{"compound": "TiRuP", "space_group": "P-62m", "method": "r²SCAN", "K0 [GPa]": 236}
{"compound": "Y2ZnGe (yttrium zinc germanide)", "space_group": "P2_1/m", "method": "r²SCAN", "total magnetic moment per atom [Bohr magnetons per atom]": 0.16}
{"compound": "SrCu2ZnGa", "space_group": "Imm2", "method": "r²SCAN", "CIE L*": 89, "color coordinate a*": -1, "b* value": 8, "C*ab": 8}
{"compound": "intermetallic Ta2ZnGa5", "space_group": "P-4m2", "method": "r²SCAN", "K0 [GPa]": 144}
{"compound": "fluorite CaF2", "system": "T/K = 600", "method": "r²SCAN", "frequency at which the normalised accumulated lattice thermal conductivity for 100 nm crystallites reaches 50% [1/cm]": 151, "frequency at which the normalised accumulated lattice thermal conductivity for 100 nm crystallites reaches 90% [1/cm]": 282}
{"compound": "ZnMoN2", "space_group": "P63mc", "method": "r²SCAN", "mean on-site force constant Φii of Zn [N/m]": 166, "mean on-site force constant Φii of Mo [N/m]": 578, "mean on-site force constant Φii of N [N/m]": 285}
{"compound": "ScVRu", "space_group": "Cmcm", "method": "r2SCAN + spin-orbit coupling", "magneto-crystalline anisotropy energy density K_MCA [MJ/m³]": 0.059, "E_MCA [meV per magnetic atom]": 0.018}
{"compound": "PbInPuCl6 (lead indium plutonium chloride)", "space_group": "P-31c", "method": "HSE", "calculated energy band gap [eV]": 3.07}
{"compound": "Er5Ni3Al3Ge4", "space_group": "Pmmn", "method": "r²SCAN", "imaginary part of the dielectric constant due to interband transitions at 0.5 eV": 48, "imaginary part of the dielectric constant due to interband transitions at 0.75 eV": 32, "imaginary part of the dielectric constant due to interband transitions at 1 eV": 25, "imaginary part of the dielectric constant due to interband transitions at 1.25 eV": 22, "imaginary part of the dielectric constant due to interband transitions at 1.5 eV": 24, "imaginary part of the dielectric constant due to interband transitions at 2 eV": 21}
{"compound": "In4GaAs5", "space_group": "I-4", "system": "(100) surface, 14.2 Å film", "method": "LDA", "surface ionization energy [eV]": 4.70}
{"compound": "Sc2SbTe", "space_group": "R3m", "method": "r2SCAN+rVV10", "ε′(633 nm)": 10, "imaginary part of the dielectric function at 633 nm": 11}
{"compound": "Ba8PtO2 (barium platinum oxide)", "space_group": "C2/m", "method": "r2SCAN+rVV10", "magnetization [T]": 0.011, "spin polarization ratio at the Fermi level [%]": -7}
{"compound": "intermetallic AgIn8Bi2", "space_group": "C2/m", "method": "r²SCAN", "Ag 4d orbital occupancy per atom": 9.8, "occupied Ag 4d band centre relative to EF [eV]": -5.17, "In 5s orbital occupancy per atom": 1.4, "occupied In 5s band centre relative to EF [eV]": -4.69, "In 5p orbital occupancy per atom": 1.7, "occupied In 5p band centre relative to EF [eV]": -3.36}
{"compound": "LaTiTaO6 (lanthanum titanium tantalum oxide)", "space_group": "C2", "system": "positive charge carriers (holes)", "method": "HSE06 + spin-orbit coupling", "thermoelectric power (TEP) at 900 K with doping of 1e+18 per cubic centimetre [μV K⁻¹]": 845, "thermoelectric power (TEP) at 900 K with doping of 1e+19 per cubic centimetre [μV K⁻¹]": 647, "thermoelectric power (TEP) at 900 K with doping of 1e+20 per cubic centimetre [μV K⁻¹]": 449, "thermoelectric power (TEP) at 900 K with doping of 1e+21 per cubic centimetre [μV K⁻¹]": 256}
{"compound": "RbBS2", "space_group": "R-3c", "method": "Boltzmann equation in r2SCAN", "average frequency-normalised phonon linewidth at room temperature (Boltzmann transport, r2SCAN) [%]": 20.00}
{"compound": "ordered AgSbTe0.5Se0.5", "space_group": "Pmc2_1", "system": "1/1 superlattice", "method": "r²SCAN", "mean bond length at the Se site for 4-fold coordination [Å]": 2.627}
{"compound": "MnRhBi", "space_group": "F-43m", "method": "SevenNet-l3i5 (machine-learned potential)", "Γ-point frequency of the computational cell's topmost phonon branch [1/cm]": 199.1}
{"compound": "La3N2Cl", "space_group": "P63/mmc", "method": "r²SCAN", "ε′(633 nm)": -1.4, "imaginary part of the dielectric function at 633 nm": 2.5}
{"compound": "Ba3CaSe4", "space_group": "P4/mmm", "method": "r2SCAN+rVV10", "convex hull distance ΔE_hull [meV atom⁻¹]": 61, "E_coh [eV/atom]": 4.78, "theoretical density [g/cm³]": 4.71}
{"compound": "ordered GaTe0.5Se0.5", "system": "atomically thin sheet", "method": "GGA-PBEsol", "calculated widest gap in the density of states around EF [eV]": 1.607, "calculated ε(lowest unoccupied) − ε(highest occupied) [eV]": 1.607}
{"compound": "InTe", "space_group": "Pm-3m", "method": "r2SCAN, with independent particles", "thin-film extinction coefficient (k) at λ = 193 nm": 2.11, "thin-film refractive index (n) at λ = 193 nm": 0.98}
{"compound": "Zn2GaMoN4 (zinc gallium molybdenum nitride)", "space_group": "Pmn2_1", "method": "r²SCAN", "total magnetic moment per atom [Bohr magnetons per atom]": 0.00}
{"compound": "GeSCl", "space_group": "Cm", "method": "r2SCAN+rVV10", "Ge 4s orbital occupancy per atom": 1.5, "occupied Ge 4s band centre relative to the VBM [eV]": -7.83, "Ge 4p orbital occupancy per atom": 2.0, "S 3p orbital occupancy per atom": 4.4, "occupied S 3p band centre relative to the VBM [eV]": -2.98, "Cl 3p orbital occupancy per atom": 5.3}
{"compound": "ZrO2 (210) (polar orthorhombic hafnia type) covered by W (110)", "method": "r2SCAN+rVV10", "remark": "this method failed a lab check: a work of adhesion's change between two substrates", "interfacial work of separation [J/m^2]": 1.75, "work of adhesion (capped at twice the metal surface energy) [J/m^2]": 1.75, "contact angle (CA) [°]": 123}